Calculated properties

## hexagonal ordered MoS0.5Te1.5 in #187, P3m1 order with 12% unlike pairs
MS1 results
remark: doubtful: it includes the strain energy of another functional's geometry
ΔE relative to the P3m1 ordered structure (22% unlike pairs): 8.423 meV/atom

## orthorhombic ScSbTe in #62
DFT-HSE06 results
calculated bandgap energy: 0.3 eV

## triclinic C19H13BrO3S in #2, N atom occupying an O lattice site, site 2i at 0.28 0.72 0.01
r²SCAN+rVV10 with HSE06 band edges results
unpaired-spin count for q = 0: 1
unpaired-spin count for q = -1: 0.00

## hexagonal ScY2CS2 in #194
DFT-PBEsol results
remark: the magnetic order is undecided
highest magnetic moment on any atom: 0.08 Bohr magnetons
saturation magnetization: 0.02 T
absolute spin polarisation at the Fermi level: 1 %
energetic preference for ferromagnetism over the lowest-lying alternative ordering: 1 meV per magnetic atom

## orthorhombic Zn11Mn3 in #71
DFT-r2SCAN results
11 component of the elastic stiffness tensor in Voigt notation: 158 GPa
12 component of the elastic stiffness tensor in Voigt notation: 63.3 GPa
13 component of the elastic stiffness tensor in Voigt notation: 49.9 GPa
22 component of the elastic stiffness tensor in Voigt notation: 135 GPa
23 component of the elastic stiffness tensor in Voigt notation: 50.8 GPa
33 component of the elastic stiffness tensor in Voigt notation: 174 GPa

## trigonal ZnGeTeO6 in #149
DFT-r2SCAN results
hole eff. mass (ab plane): 14 m0
effective mass of holes in the c direction: 1.5 m0

## orthorhombic GaAuAg14 in #38
DFT-r2SCAN results
average atomic basin volume of silver from Bader analysis: 17.1 Å³
average atomic basin volume of gold from Bader analysis: 20.2 Å³
average atomic basin volume of gallium from Bader analysis: 15.3 Å³

## tetragonal Ta3Sr2FrO10 in #123
r²SCAN + SOC results
valence-band spin splitting Δ_v: 0.00 meV
spin-splitting parameter α of the valence band: 0.00 eV Å
spin splitting of the conduction band: 0.00 meV
spin-splitting strength α in the conduction band: 0.00 eV Å

## Ag2GeTe2Se in Cmc21
r²SCAN + SOC results
remark: The undoped crystal's own electrons and holes change the coefficient by 10 μV/K or more up to 10¹⁸ per cm³ at 300 K, up to 10¹⁹ at 600 K and up to 10²⁰ at 900 K, and the second set's often at heavier doping and lower temperature too. Those values, of which some even have their sign reversed, hang on the gap, and on giving electrons and holes the same relaxation time. r2SCAN usually makes a gap too narrow. HSE06 gives these bands a gap of 0.53 eV
intrinsic σ/τ at 300 K: 0.070 ×10¹⁸ per Ω m s
intrinsic σ/τ at 600 K: 0.72 ×10¹⁸ per Ω m s
intrinsic σ/τ at 900 K: 1.8 ×10¹⁸ per Ω m s

## YRh4Zn8 in I4/mmm
DFT-r2SCAN results
average atomic basin volume of yttrium from Bader analysis: 15.3 Å³
average atomic basin volume of rhodium from Bader analysis: 18.4 Å³
average atomic basin volume of zinc from Bader analysis: 13.7 Å³

## Co2Rh3 in Immm
DFT-r2SCAN results
atomic volume: 13 Å^3/atom

## cubic Rh2MnSc in #225
DFT-r2SCAN results
Sc 3d orbital occupancy per atom: 1.8
DOS-weighted average of E − E_F over occupied Sc 3d states: -2.56 eV
Mn 3d orbital occupancy per atom: 5.5
DOS-weighted average of E − E_F over occupied Mn 3d states: -2.68 eV
Rh 4d orbital occupancy per atom: 8.5
DOS-weighted average of E − E_F over occupied Rh 4d states: -2.41 eV